First-principles data

Fe2Sb3 (10-11) surface (R-3c, no. 167), 10.4 Å thick by DFT (r2SCAN) -> net magnetization 0.79 μ_B/atom
Fe2CoGa (F-43m) by PBE0 (remark: in its own antiferromagnetic order) -> net magnetization 0.00 μ_B/atom; vs experiment: Fe2CoGa (L2_1, Fm-3m): saturation moment per atom = 1.27 μB
K2MnI2Br4 (C2/m) by r2SCAN+U+rVV10 -> net magnetization 0.33 μ_B/atom
Co3Al (P-6m2), (11-20) surface, 5.1 Å film by WC -> net magnetization 1.08 μ_B/atom
CuLaSrTlO5 (P4mm, no. 99) by DFT (r2SCAN) -> net magnetization 0.00 μ_B/atom
YMnFeSi2 (I-4m2), (100) surface, 7.7 Å film by DFT (PBEsol) -> net magnetization 0.60 μ_B/atom
Ir7Ca4Ge6 (Im-3m, no. 229) by DFT (r2SCAN) -> net magnetization 0.00 μ_B/atom
PuLa3Rb3S8 (R-3m, no. 166) by r2SCAN+rVV10 -> net magnetization 0.27 μ_B/atom
Sn2Bi2Te2Se3 (P-3m1, no. 164) by HSE06+D3 -> net magnetization 0.00 μ_B/atom
CrBa2O3F (100) surface (P4/nmm, no. 129), 5.9 Å thick by hybrid DFT (HSE06) -> net magnetization 0.43 μ_B/atom
CuIr3Y4 (P4/mmm, no. 123) by DFT (r2SCAN) -> net magnetization 0.05 μ_B/atom
Th3Ge2 (P4/mbm) by DFT (r2SCAN) -> net magnetization 0.00 μ_B/atom
half-Heusler BiPtCe by DFT (r2SCAN) -> net magnetization 0.00 μ_B/atom
rock-salt americium phosphide by DFT (r2SCAN) -> net magnetization 3.00 μ_B/atom
HfFePd6 (P4/mmm), on the lattice of HfTiPd6 by DFT (r2SCAN) -> net magnetization 0.55 μ_B/atom
RhOsEuSi2 (I-4m2, no. 119) by DFT (r2SCAN) -> net magnetization 1.37 μ_B/atom
MnCaBa2O6 (C2/c, no. 15) by r2SCAN+U -> net magnetization 0.50 μ_B/atom
CrCu2Rb2S4 (P42/mcm, no. 132) by DFT (r2SCAN) -> net magnetization 0.22 μ_B/atom
ScRuGe (P-62m) by r2SCAN+rVV10 -> net magnetization 0.00 μ_B/atom
PaCrO5 (C2, no. 5) by DFT (r2SCAN) -> net magnetization 0.00 μ_B/atom
YCu2Te3 (C2/m) by DFT (r2SCAN) -> net magnetization 0.00 μ_B/atom
Co2Ir3Mo (P-6m2, no. 187) by LAK -> net magnetization 0.78 μ_B/atom
Hf4Ru3Ir (I4/mmm) by DFT (r2SCAN) -> net magnetization 0.04 μ_B/atom
CrPdO2 (R-3m, no. 166) by DFT (r2SCAN) -> net magnetization 0.00 μ_B/atom
TaO(AsO4) (P212121) by DFT (r2SCAN) -> net magnetization 0.00 μ_B/atom
TiGeO4 (Cmcm, no. 63) by DFT (r2SCAN) -> net magnetization 0.00 μ_B/atom
Co2Sr5F16 (Ccce, no. 68) by r2SCAN+U -> net magnetization 0.00 μ_B/atom
CaPuGe2O7 (C2) by r2SCAN+U -> net magnetization 0.36 μ_B/atom
MnCuNaTeSe (P3m1, no. 156), 1/1 superlattice by BEEF-vdW -> net magnetization 1.00 μ_B/atom
hexagonal lithium peroxide (P63/mmc, no. 194) by hybrid DFT (HSE06) -> net magnetization 0.00 μ_B/atom
UIn3I7 (P1, no. 1) by r2SCAN+U -> net magnetization 0.18 μ_B/atom
vanadyl molybdate (P4/n, no. 85) by MS2 (remark: in its own antiferromagnetic order) -> net magnetization 0.00 μ_B/atom